## InCo2AsP (space group Fmm2)
HSE results
conventional cell volume (Z = 4): 285.6 Å³
volume per atom: 14.28 Å³

## intermetallic MgHfZn2 (space group Fm-3m)
r²SCAN results
conventional cell volume (Z = 4): 273.8 Å³

## AuSi4P2 (space group C2/m)
r²SCAN results
conventional cell volume (Z = 2): 249.9 Å³

## GeC3 (space group P-4m2)
r²SCAN results
conventional cell volume (Z = 1): 34.37 Å³

## ordered GaTa0.25Nb0.75O4 (space group C2)
GGA-PBEsol results
conventional cell volume (48 atoms): 509.2 Å³

## InGaBAs3 (space group P3m1)
PET-OMAD-S (machine-learned potential) results
conventional cell volume: 127.8 Å³
number of formula units Z: 1

## NaSc4Se5 (space group R3m)
GGA-PBEsol results
conventional cell volume (hexagonal axes, 30 atoms): 625.2 Å³

## WO3 (tungsten oxide) (space group P6/mmm)
GGA-PBEsol results
conventional cell volume: 42.63 Å³
number of atoms in the cell: 4
volume per atom: 10.66 Å³

## Y2CoOs3Si4 (yttrium cobalt osmium silicide) (space group P4mm)
r²SCAN results
conventional cell volume (Z = 1): 161.3 Å³

## RbCaF3 (rubidium calcium fluoride) (space group Pm-3m)
LDA results
conventional cell volume (5 atoms): 82.51 Å³

## H6P2O5Cl2 (space group P1)
r2SCAN+D4 results
conventional cell volume: 210.6 Å³
number of formula units Z: 1

## Na3CeY2Se6 (sodium cerium yttrium selenide) (space group C2/m)
r2SCAN+rVV10 results
conventional cell volume (Z = 2): 621.8 Å³

## Sc3ZrC2Te2 (space group P3m1)
r²SCAN results
conventional cell volume (8 atoms): 146.2 Å³

## GeO2 (space group C2/m)
HSE results
conventional cell volume: 175.5 Å³
number of formula units Z: 6

## BiAs7S12 (space group Pm)
r2SCAN+D3(BJ) results
conventional cell volume (20 atoms): 447.7 Å³

## Fe6AlTe3 (space group Cmcm)
r²SCAN results
conventional cell volume: 782.4 Å³
number of atoms in the cell: 40

## Hf3Ni3Sb4 (hafnium nickel antimonide) (space group I-43d)
r²SCAN results
conventional cell volume: 740.0 Å³
number of atoms in the cell: 40

## intermetallic Fe3RhNi8 (space group C2/m)
GGA-PBEsol results
conventional cell volume: 262.7 Å³
number of atoms in the cell: 24

## TlPbI3 (space group Cmcm)
PET-OMAD-S (machine-learned potential) results
conventional cell volume: 791.9 Å³
number of atoms in the cell: 20

## Ti2VCN2 (space group I4/mmm)
PET-MAD-S 1.6 (machine-learned potential) results
conventional cell volume: 113.0 Å³
number of atoms in the cell: 12

## Cs2RbAg3P2 (cesium rubidium silver phosphide) (space group R-3m)
r2SCAN+rVV10 results
conventional cell volume (hexagonal axes): 725.0 Å³
number of atoms in the cell: 24

## SrCaZrTiO6 (space group P4/n)
rigid-ion Morse (force field) results
conventional cell volume: 253.6 Å³
number of formula units Z: 2
volume per atom: 12.68 Å³

## Cs2K2ZnAs2 (space group R-3m)
SOGGA results
conventional cell volume (hexagonal axes, 21 atoms): 823.1 Å³

## LiRaLaS3 (lithium radium lanthanum sulfide) (space group Pnma)
r2SCAN+rVV10 results
conventional cell volume: 636.2 Å³
number of atoms in the cell: 24